## Sc7Pd2Te2 (Imm2)
r2SCAN, from the optical spectrum results
Drude plasma frequency: 2.01 eV

## Sc2Mo (P4/nmm)
r2SCAN, from the optical spectrum results
Drude plasma frequency: 2.79 eV